[HSE06+D3] elpasolite Cs2NaSbCl6: net magnetization = 0.0 μ_B/atom
[PBE] Gd2PdN2 (I4/mmm, no. 139): density = 9.44 g/cm3, ΔE vs. competing phases = -31 meV per atom, cohesive energy = 5.62 eV atom⁻¹, D(EF) = 0.02 per eV per atom
[r2SCAN+U] vanadium trichloride (VCl3) (P-1, no. 2): net magnetization = 0.0 μ_B/atom
[r²SCAN] lutetium lithium fluoride (LiLuF4) (I4/mcm, no. 140): net magnetization = 0.0 μ_B/atom
[WC] cubic barium difluoride: calculated VBM–CBM gap = 6.9 eV; vs expt.: band gap 11.0 eV (cubic fluorite)
[PBEsol] AlBAs2 (R3m, no. 160), -1.5% equibiaxial strain in (0001): θD from the mean sound velocity = 476.3 K
[r2SCAN+rVV10] In5Sb (P6/mmm, no. 191): density = 7.23 g/cm3, cohesive energy = 2.66 eV atom⁻¹, D(EF) = 0.554 per eV per atom
[r²SCAN] Co3S2 (R32, no. 155): cell volume per atom = 13 Å3/atom
[r²SCAN] YThZr (I4mm, no. 107): net magnetization = 0.0 μ_B/atom
[PBEsol] ordered Ga0.5Al0.5N (P3m1, no. 156), +0.5% equibiaxial strain in (0001): static dielectric constant κ = 10
[PBEsol] orthorhombic CaTiO3 (Pnma), (001) surface, 5.3 Å film: CBM depth below vacuum = 3.0 eV
[r²SCAN] 2H-LiTaSe2: density = 7.97 g/cm3, ΔE vs. competing phases = -7 meV per atom, cohesive energy = 4.80 eV atom⁻¹